PtCoO2(01−12)–Nb(110) interface by r2SCAN+rVV10 (remark: this method failed its lab check) → work of separation W_sep 3.94 J m⁻², work of adhesion W_ad (at most 2γ_metal) 3.94 J m⁻², Young–Dupré contact angle 54 degrees
film of rhombohedral La4Ti3O12(0001) on rhombohedral Te4O9(0001) by r2SCAN+rVV10 → work of separation W_sep 0.931 J m⁻², closest atomic contact across the interface 2.65 Å, interface dipole -0.919 eV
film of hexagonal Cr2AlC(0001) on α-Ge3N4(10-10) by r2SCAN+rVV10 (remark: this method failed a lab check: work of separation) → work of separation W_sep 3.07 J m⁻²
film of trigonal SrMg2As2(0001) on wurtz-stannite Cu2CdSiSe4(010), coincidence cell 2 by r2SCAN+rVV10 → work of separation W_sep 0.635 J m⁻², closest atomic contact across the interface 2.22 Å, interface dipole -0.520 eV
film of CsCl-type NdZn(110) on cubic AlAs(110) by r2SCAN+rVV10 (remark: this method failed a lab check: work of separation) → work of separation W_sep 1.76 J m⁻²
film of C-type Pr2O3(110) on perovskite GdScO3(001), coincidence cell 2 by r2SCAN+rVV10 → work of separation W_sep 1.92 J m⁻², closest atomic contact across the interface 2.11 Å, interface dipole -1.23 eV
Y2Si2O7(111)–CuAu(101) interface by r2SCAN+rVV10 (remark: this method failed a lab check: a work of adhesion's change between two substrates) → work of separation W_sep 0.720 J m⁻², work of adhesion W_ad (at most 2γ_metal) 0.721 J m⁻², Young–Dupré contact angle 119 degrees
film of monoclinic Hf2Te(001) on rhombohedral InSe(0001) by r2SCAN+rVV10 (remark: this method failed a lab check: work of separation) → work of separation W_sep 0.56 J m⁻²